{"compound": "InZr4S8", "space_group": "F-43m", "method": "r²SCAN", "Drude plasma frequency [eV]": 1.75, "root-mean-square Fermi velocity [×10⁵ m/s]": 3.40, "figure of merit ρ_0λ [×10⁻¹⁶ Ω m²]": 58.3}
{"compound": "trigonal K3InNp2O9", "space_group": "P-3m1, trigonal", "method": "r²SCAN", "energy above the ground-state hull [meV atom⁻¹]": 17, "cohesive energy per atom [eV per atom]": 5.24, "crystallographic density D_x [g/cc]": 6.35, "DFT+SOC formation energy [eV per atom]": -2.658}
{"compound": "orthorhombic Mg3Au4Al4", "space_group": "Immm, orthorhombic", "method": "r²SCAN", "product of resistivity and electron mean free path along the least favourable axis [×10⁻¹⁶ Ω m²]": 15.6}
{"compound": "cubic C3H3MnNaO6", "space_group": "P2_13, cubic", "method": "r2SCAN+U+rVV10", "energy above the ground-state hull [meV atom⁻¹]": 138, "crystallographic density D_x [g/cc]": 1.90}
{"compound": "Ruddlesden-Popper rubidium tetrachlorocadmate", "method": "r2SCAN and r2SCAN+rVV10", "electronic contribution to the dielectric constant": 2.67, "ε_ion": 6.37, "index of refraction": 1.63, "birefringence": 0.022, "sub-bandgap reflectance": 0.058, "α_el [Å³ per formula unit]": 18.4}
{"compound": "tetragonal SrAl2Ge2", "space_group": "I4/mmm, tetragonal", "method": "r²SCAN", "bare intraband plasma frequency ħω_p [eV]": 2.54, "lowest principal unscreened plasma frequency [eV]": 2.47, "ħω of the lowest plasmon [eV]": 13.78, "absorptance averaged over the solar spectrum in the opaque limit [%]": 56, "visible light transmission (VLT) through a 10 nm film [%]": 22, "hyperbolic window width [eV]": 0.00}
{"compound": "tetragonal Ca2Ni4InAs3", "space_group": "P-4m2, tetragonal", "method": "r²SCAN", "reflectance dip wavelength [nm]": 420, "reflectance at the dip [%]": 31}
{"compound": "rhombohedral Li3AuS2", "space_group": "R32, rhombohedral", "method": "SG4", "calculated band gap [eV]": 2.8}
{"compound": "LiCaSi2", "space_group": "Pnma", "system": "(100) surface, ending in half a plane of Li over Ca", "method": "r²SCAN", "outward displacement of the outermost Li atoms relative to the slab centre [Å]": -0.15}
{"compound": "hexagonal ZrRh6Si4", "space_group": "P-6m2, hexagonal", "method": "r²SCAN", "bare intraband plasma frequency ħω_p [eV]": 3.33, "lowest principal unscreened plasma frequency [eV]": 3.07, "ħω of the lowest plasmon [eV]": 19.43, "absorptance averaged over the solar spectrum in the opaque limit [%]": 46, "visible light transmission (VLT) through a 10 nm film [%]": 22, "hyperbolic window width [eV]": 0.00}
{"compound": "In2Ta3Cl9", "space_group": "C2/m", "system": "O on Cl's site, site 4g at 0 0.27 0, in the growth that favours it most", "method": "r2SCAN+rVV10 with HSE06 band edges", "ΔH_f (E_F = E_VBM + E_g/2) [eV]": 0.31}
{"compound": "AuIn3SnSb", "space_group": "Pmm2", "method": "GGA-PBEsol", "density of states within about 0.4 eV of the Fermi energy [states/eV per atom]": 0.501}
{"compound": "monoclinic Pb5SnTe6", "space_group": "C2/m, monoclinic", "system": "+0.75% biaxial strain in the (100) plane", "method": "GFN1-xTB (tight binding)", "cell volume per atom [Å3/atom]": 29}
{"compound": "amorphous Al2O3", "system": "Pt on Al's site, mean over sites", "method": "HSE", "remark": "this method failed its lab check; a learned potential made the glass", "(+/0) charge transition level above the VBM [eV]": 1.69, "(+/0) charge transition level below the CBM [eV]": 3.78, "(0/-) charge transition level above the VBM [eV]": 2.48, "(0/-) charge transition level below the CBM [eV]": 2.99, "(-/2-) charge transition level above the VBM [eV]": 4.37, "(-/2-) charge transition level below the CBM [eV]": 1.10}
{"compound": "orthorhombic ScSbTe3", "space_group": "Pnma, orthorhombic", "method": "r2SCAN+rVV10", "formation energy from the elements [eV per atom]": -0.8}
{"compound": "cubic RuTeSe", "space_group": "P2_13, cubic", "method": "r2SCAN+rVV10", "crystallographic density D_x [g/cc]": 8.60, "E_compound − E_competing phases [meV atom⁻¹]": 12, "cohesive energy per atom [eV per atom]": 4.41}